First-principles data

Calculations on TaNb2MoS8 (space group P-6m2) with PBEsol+DMFT yield a maximum PM-phase persistent d-shell moment of 0.244 μB and a largest equal-time local magnetic moment of any d shell of 1.748 μB.
With PBEsol+DMFT, we obtain for tetragonal Fe5Co2Ni (space group I4/mmm) a maximum PM-phase persistent d-shell moment of 2.221 μB and a largest equal-time local magnetic moment of any d shell of 2.565 μB.
With PBEsol+DMFT, we obtain for tetragonal MgRhCo2C (space group P4/mmm) ((001) in-plane biaxial strain of +1.5%) a maximum PM-phase persistent d-shell moment of 0.511 μB, a largest equal-time local magnetic moment of any d shell of 1.473 μB and a quasiparticle mass renormalisation of 2.208.
With PBEsol+DMFT, we obtain for VMn2Si (space group Fm-3m) (at 7.5 GPa) a maximum PM-phase persistent d-shell moment of 0.320 μB, a largest equal-time local magnetic moment of any d shell of 1.864 μB and a quasiparticle mass renormalisation of 1.415.
With PBEsol+DMFT, we obtain for the (11-20) rhombohedral V2CoNiSi2 surface (space group R-3m) (7.6 Å thick layer) a maximum PM-phase persistent d-shell moment of 2.335 μB and a largest equal-time local magnetic moment of any d shell of 2.843 μB.
With PBEsol+DMFT, we obtain for triclinic Co2Pt3NiAu2 (space group P-1) a maximum PM-phase persistent d-shell moment of 1.675 μB and a largest equal-time local magnetic moment of any d shell of 1.901 μB.
With PBEsol+DMFT, we obtain for monoclinic Ca2MnS3 (space group C2/m) (under 4 GPa) a maximum PM-phase persistent d-shell moment of 4.768 μB and a largest equal-time local magnetic moment of any d shell of 4.792 μB.
Calculations on Mg_Si in B20 nickel monosilicide (space group P213) (1-in-16 replacement) with PBEsol+DMFT yield a maximum PM-phase persistent d-shell moment of 0.035 μB and a largest equal-time local magnetic moment of any d shell of 0.967 μB.
With PBEsol+DMFT, we obtain for a neutral Pd vacancy in CoPd2Ni2 (space group I4/mmm) (25-atom cell) a maximum PM-phase persistent d-shell moment of 1.865 μB and a largest equal-time local magnetic moment of any d shell of 1.978 μB.
Calculations on orthorhombic copper(II) metasilicate (CuSiO3) (space group Pmma) with PBEsol+DMFT (remark: not the ground state) yield a maximum PM-phase persistent d-shell moment of 0.858 μB and a largest equal-time local magnetic moment of any d shell of 0.937 μB.
Calculations on monoclinic Co2CuIn4 (space group C2/m) with PBEsol+DMFT yield a maximum PM-phase persistent d-shell moment of 0.829 μB, a largest equal-time local magnetic moment of any d shell of 1.565 μB and a quasiparticle mass renormalisation of 2.426.
Calculations on orthorhombic dichromium boride ((001) in-plane biaxial strain of +1.2%) with PBEsol+DMFT yield a maximum PM-phase persistent d-shell moment of 0.217 μB, a largest equal-time local magnetic moment of any d shell of 1.928 μB and a quasiparticle mass renormalisation of 1.263.
With PBEsol+DMFT, we obtain for orthorhombic HfRhGa (space group Pnma) a maximum PM-phase persistent d-shell moment of 0.044 μB, a largest equal-time local magnetic moment of any d shell of 1.223 μB and a quasiparticle mass renormalisation of 1.029.
With PBEsol+DMFT, we obtain for rhombohedral Ta2NiAl3 (space group R-3m) a maximum PM-phase persistent d-shell moment of 0.057 μB, a largest equal-time local magnetic moment of any d shell of 0.990 μB and a quasiparticle mass renormalisation of 1.069.